Simulation summary

Q: What does DFT (r2SCAN) give for ordered Na0.5Li0.5FeP (P4mm)?
A: The T_ord (mean field) is 455 K, the paramagnetic Curie–Weiss temperature is -1300 K, the energy width of the spin-wave spectrum is 378 meV and the spin-wave velocity along the fastest direction is 130 km s⁻¹.

Task: estimate the DFT (r2SCAN) result for the calcium iron ruthenium arsenide CaFeRuAs2 (I-4m2).
Answer: T_ord (mean field) 1030 K, paramagnetic Curie–Weiss temperature -798 K, energy width of the spin-wave spectrum 226 meV and spin-wave velocity along the fastest direction 85 km s⁻¹

Q: What does DFT (r2SCAN) give for the barium thorium iridium oxide Ba2ThIrO6 (Fm-3m)?
A: The T_ord (mean field) is 315 K, the paramagnetic Curie–Weiss temperature is 315 K and the energy width of the spin-wave spectrum is 222 meV.

Task: estimate the DFT (r2SCAN) result for the Ca-V-Ir compound CaV2Ir2 (I4/mmm) (remark: The state that began with all its spins parallel has lost its moments, and lies 22 meV per spin above this order in r2SCAN, which is far less than parallel spins do in the model. So its spins don't follow the model, and none of these values can be relied on).
Answer: T_ord (mean field) 711 K and energy width of the spin-wave spectrum 556 meV

Q: What does r2SCAN+U give for NiPd2O2(SeO4) (C2/c)?
A: The T_ord (mean field) is 21 K and the paramagnetic Curie–Weiss temperature is -20 K.

Task: estimate the DFT (r2SCAN) result for the magnesium iron phosphide MgFeP (Pnma).
Answer: T_ord (mean field) 1780 K, paramagnetic Curie–Weiss temperature 1250 K and energy width of the spin-wave spectrum 593 meV

Q: What does DFT (r2SCAN) give for the lithium barium iron nitride LiBa2Fe2N3 (C2/c)?
A: The T_ord (mean field) is 1560 K, the paramagnetic Curie–Weiss temperature is -1470 K, the energy width of the spin-wave spectrum is 270 meV, the spin-wave velocity along the fastest direction is 110 km s⁻¹ and the magnon velocity (minimum) is 12 km s⁻¹.